Calculated properties

Y2Ru2Zn (Immm)
functional: r2SCAN
CIELAB lightness: 77
color coordinate a*: 3
colour coordinate b*: -3
metric chroma C*_ab: 4

TlTe (No. 140)
functional: r2SCAN+rVV10
CIELAB lightness: 75
color coordinate a*: 0.00
colour coordinate b*: -2
metric chroma C*_ab: 2